DFT results

With r2SCAN+rVV10, we obtain for C5H10N2O (Cc) a ratio of bulk to shear moduli (K/G) of 2.72, a vl of 3.77 km s⁻¹, a transverse sound velocity of 1.87 km s⁻¹, an average speed of sound of 2.10 km s⁻¹, a ΘD of 306 K and a glass limit of κ_lat of 1.0 W/m·K.

Calculations on monoclinic K2Ce2InS6 (No. 12) with r2SCAN+rVV10 yield a transport spin polarization of 100 %.

With HSE06, we obtain for LaNb3O9 (C2/m) a computed band gap with SOC of 3.32 eV, a ρ of 5.14 g/cm³ and a ΔE vs. competing phases of 18 meV/atom. When LaNb3O9 (perovskite) is measured, the band gap is 3.22 eV.

Calculations on orthorhombic YNi2Sn (No. 51) with r²SCAN yield a color coordinate L* of 79, a CIELAB a* of 0.00, a b* (CIELAB color) of 4 and a C* (CIELAB color) of 4.

With r2SCAN+SOC, we obtain for hexagonal Cs2Mo3O9(TeO3) (No. 173) a valence-band spin splitting Δv of 0.00 meV, a spin splitting of the conduction band of 11 meV and a conduction-band spin-splitting coefficient α of 0.06 eV Å.

With rMS-RPBEl, we obtain for hexagonal CoCN2 (No. 194) (-2% (0001) biaxial strain) an average volume per atom of 8.8 Å³/atom.

Calculations on monoclinic CaFe5As3 (No. 11) with r²SCAN yield a free-carrier plasma energy without interband screening of 2.15 eV, a minimum principal-axis bare plasma energy ħω_p,min of 1.68 eV, a lowest bulk plasmon energy of 18.64 eV, a fraction of incident sunlight absorbed by an opaque specimen of 50 %, a daylight transmittance of a 10 nm film of 28 % and an energy width ΔE of the hyperbolic window of 0.00 eV.

With r²SCAN, we obtain for tetragonal Sc2PtAg (No. 123) a shortest Sc–Ag distance of 2.89 Å and a shortest Sc–Pt distance of 2.89 Å.